First-principles data

## CdHfPd2 (Fm-3m)
PBEsol+DMFT results
γ: 5.728 mJ/(mol K²)

## Zr2V3Ir (P63/mmc), (10-10) surface, 4.4 Å film
PBEsol+DMFT results
γ: 33.042 mJ/(mol K²)

## TiVTc2 (Fm-3m)
r2SCAN results
E_above_hull: 6 meV per atom
cohesive energy (E_coh): 5.97 eV atom⁻¹
density of states at the Fermi level: 0.71 per eV per atom
bare Sommerfeld coefficient: 6.68 mJ/(mol K²)
crystal density: 8.66 g/cm3

## CuGa2 with 1/14 of the Ga sublattice occupied by Al
r2SCAN results
reaction volume change ΔV/V_0 (elements → compound): -7.71 %
formation energy (E_form): -0.0826 eV/atom
energy with respect to the most stable combination of other phases: 0.0072 eV/atom